C10H8Br2HgN2S2 (space group C2/c, monoclinic) by HSE06 => theoretical band gap 4.2 eV
Y2Ru2Zn3 (space group C2/m, monoclinic) by r2SCAN => elastic constant (C44) 37.2 GPa, elastic constant (C55) 40.5 GPa, elastic constant (C66) 24.7 GPa, elastic constant (C15) -6.8 GPa, elastic constant (C25) 13.6 GPa, elastic constant (C35) -2.8 GPa
1T-NbS2, uniaxial strain ε = +1% along [11-20] by GFN1-xTB (tight binding) => density of states within about 0.2 eV of the Fermi level 1.125 states/eV per atom, mean Fermi velocity 2.035 10⁵ m/s, energy relative to the unstrained cell 0.633 meV/atom, uniaxial stress, positive in tension 0.946 GPa
La6CoRhIn2 (space group P-1) by r2SCAN => states at the Fermi level per eV per atom of its element (La 5d) 0.82, states at the Fermi level per eV per atom of its element (La 4f) 0.11, states at the Fermi level per eV per atom of its element (Co 3d) 0.19, states at the Fermi level per eV per atom of its element (Rh 4d) 0.21, states at the Fermi level per eV per atom of its element (In 5s) 0.012, states at the Fermi level per eV per atom of its element (In 5p) 0.84